{"formula": "Na₂AgNiBr₆", "sg": "P1", "xc": "r2SCAN+U+rVV10", "number of electrons in occupied 4d states per Ag atom": 9.7, "occupied Ag 4d band centre relative to the VBM [eV]": -3.18, "number of electrons in occupied 3d states per Ni atom": 8.3, "occupied Ni 3d band centre relative to the VBM [eV]": -3.58, "number of electrons in occupied 4p states per Br atom": 5.5, "occupied Br 4p band centre relative to the VBM [eV]": -1.76}
{"formula": "MgPd₄Sb", "sg": "C2/m", "xc": "DFT (r2SCAN)", "hyperbolic bandwidth [eV]": 0.00, "average interband dielectric loss factor ε″ over the 800–2500 nm band": 29}
{"formula": "wolframite-type magnesium tungstate", "case": "migration of the Mg vacancy, ion charge: 2, path: the easiest", "xc": "r2SCAN on a learned potential's paths", "diffusion energy barrier [eV]": 1.63}
{"formula": "CsB9H14", "sg": "P-1", "case": "(100) surface, ending in H (out of BH) over 2 H (out of B2H5), half a plane of H, half a plane of H, B2H3 (out of B2H5), B, B (out of BH) and BH", "xc": "DFT (r2SCAN)", "γ_surf [J/m2]": 0.1}
{"formula": "FeB-type MnB", "sg": "Pnma", "xc": "vdW-DF-cx", "formation energy [eV per atom]": -0.5, "lab value": "formation enthalpy = -75.3 kJ/mol (orthorhombic, 298.15 K)"}
{"formula": "La₄Mg₃Fe", "sg": "P4/mmm", "xc": "r2SCAN + SOC", "orbital moment μ_L of Fe for spins parallel to the c axis [μB]": 0.051, "orbital magnetic moment of iron with spins along the a axis [μB]": 0.040}
{"formula": "Nd(CO₃)₂", "sg": "C2/c", "case": "(101) facet", "xc": "DFT (r2SCAN)", "γ_surf [J/m2]": 0.3}
{"formula": "GeSiTe₃", "sg": "P3̄1m", "xc": "r2SCAN+rVV10", "smallest silicon–silicon separation d_min [Å]": 2.31, "nearest-neighbour bond length d(Si–Te) [Å]": 2.51, "nearest-neighbour bond length d(Ge–Te) [Å]": 2.93}
{"formula": "Sc₅Si₀.₇₅Sn₂.₂₅", "sg": "P6₃/mcm", "case": "randomly mixed alloy", "xc": "DFT (r2SCAN)", "formation energy [eV per atom]": -0.8}
{"formula": "AgGa₂AsSe₂", "sg": "I4̄m2", "case": "Ni_Ga", "xc": "r2SCAN+rVV10 with HSE06 band edges", "unpaired-spin count for q = 0": 1, "unpaired-spin count for q = -1": 2}
{"formula": "LaAuZnGe₂", "sg": "I4̄m2", "xc": "DFT (r2SCAN)", "average Bader charge of La [e]": 1.56, "average Bader charge of Au [e]": -0.88, "average Bader charge of Zn [e]": 0.20, "average Bader charge of Ge [e]": -0.44}
{"formula": "Na₂U₂HfTe₆", "sg": "C2/m", "xc": "r2SCAN+rVV10", "formation energy [eV per atom]": -1.1}
{"formula": "C₂H₄FNS", "sg": "P1̄", "xc": "HSE06+D3", "calculated band-gap energy [eV]": 4.0}
{"formula": "W3MoS8", "sg": "P-6m2", "case": "W vacancy, site 1a at 0 0 0", "xc": "r2SCAN+rVV10 with HSE06 band edges", "E_ZPL (hole capture, initial charge -2) [eV]": 0.68, "E_rel (h⁺ capture at q = -2) [eV]": 0.05, "E_em (radiative h⁺ capture, initial charge -2) [eV]": 0.63, "PL band width W(300 K) for hole capture by the -2 state [eV]": 0.12}
{"formula": "Ca₂La₄Sb₃N₂", "sg": "I4/mmm", "xc": "r2SCAN+rVV10", "absolute value of the nuclear quadrupole coupling constant of lanthanum [MHz]": 124, "La NQR frequency ν_NQR (highest line) [MHz]": 26.0, "V_zz at the N nucleus [×10²¹ V/m²]": 1.77, "EFG asymmetry (N)": 0.00, "absolute value of the nuclear quadrupole coupling constant of nitrogen [MHz]": 0.872, "N NQR frequency ν_NQR (highest line) [MHz]": 0.654}
{"formula": "Na4SeO5", "sg": "P-1", "xc": "DFT (r2SCAN)", "B/G ratio": 1.47, "v_l [km s⁻¹]": 5.44, "shear wave velocity [km s⁻¹]": 3.25, "Debye-averaged speed of sound [km s⁻¹]": 3.60, "Θ_D [K]": 467, "κ_L,min [W/mK]": 1.3}
{"formula": "PbPu(HF₂)₂F₄", "sg": "C2/m", "xc": "DFT (r2SCAN)", "effective density of states in the valence band at room temperature [cm^-3]": 3.9e+20, "splitting between the top valence band and the next same-spin band [eV]": 0.33, "E_VBM − E_VBM(opposite spin) [eV]": 0.85}
{"formula": "carbon tetraiodide", "sg": "I4̄2m", "case": "under uniaxial strain of +1.6% in the [110] direction, other dimensions fixed", "xc": "HSE06+D3", "avg. NN distance r_NN [Å]": 2.151, "minimum first-shell coordination distance d_min of I [Å]": 2.151, "largest I–ligand distance in the first coordination shell [Å]": 2.152}
{"formula": "potassium uranate", "sg": "I4/mmm", "case": "(001) facet", "xc": "DFT (r2SCAN)", "valence band maximum below the vacuum level [eV]": 4.2}
{"formula": "AgPbScF₆", "sg": "P3̄1c", "xc": "DFT (r2SCAN)", "calculated smallest direct band-gap energy E_g,dir [eV]": 3.78, "calculated band gap in the presence of spin-orbit coupling [eV]": 3.41}
{"formula": "Y₃IrNi₂", "sg": "P4/mmm", "xc": "PBEsol+DMFT", "maximum long-time d-shell magnetic moment in the paramagnetic phase [μB]": 0.064, "largest instantaneous d-electron local moment [μB]": 0.993, "quasiparticle mass enhancement 1/Z": 1.121}
{"formula": "cubic ScPtSb (110)/cubic Xe (110) interface", "xc": "r2SCAN+rVV10 with HSE06 band edges", "E_v(ScPtSb) - E_v(Xe) [eV]": 5.08, "E_c(ScPtSb) - E_c(Xe) [eV]": -1.11}
{"formula": "TaPt₂ in contact with Ge (111)", "xc": "r2SCAN with HSE06 band edges", "remark": "this method failed its lab check", "n-type Schottky barrier [eV]": 0.63, "p-type Schottky barrier [eV]": 0.02}
{"formula": "Na₃AuO", "sg": "Pm3̄m", "xc": "DFT (PBEsol)", "V/N [Å3/atom]": 19}